Computed values

Compound  Space group  Theory  Result
MgCdZn2O4  Cmmm, orthorhombic  PBEsol  cell volume (16 atoms) 167.8 Å³
Al4SbPAs2  Pm, monoclinic  PBE  unit cell volume 196.0 Å³; number of atoms in the cell 8
NbAu2  P6/mmm, hexagonal  r2SCAN  cell volume 51.62 Å³; number of formula units Z 1
MgZrNi2  P4/mmm  r2SCAN  unit cell volume (4 atoms) 62.01 Å³
L12 TaRh3  -  vdW-DF3-opt2  unit cell volume 57.84 Å³; number of atoms in the cell 4
Mo2RhNi  P4/mmm, tetragonal  HSE06  cell volume V 54.13 Å³; number of formula units Z 1
WGe2Ru  Fm-3m, cubic  r2SCAN  unit cell volume (Z = 4) 231.0 Å³
Tl3Mg2NpSe6  C2/m, monoclinic  r2SCAN+rVV10  unit cell volume (Z = 2) 632.9 Å³; volume per atom 26.37 Å³
FeSeF7  R3m  r2SCAN+U+rVV10  volume of the conventional unit cell (hexagonal axes) 1460 Å³; number of formula units Z 9
Ba2TiNbO6  P4/mmm, tetragonal  PBEsol  volume of the unit cell 130.6 Å³; number of atoms in the cell 10
antifluorite dipotassium oxide  -  PET-OMATPES (a learned potential that was trained on r2SCAN), at its own relaxed structure and not DFT's  unit cell volume 257.8 Å³; number of formula units Z 4; volume per atom 21.48 Å³
In3RhS6  Fdd2  rev-vdW-DF2  unit cell volume 1758 Å³; number of formula units Z 8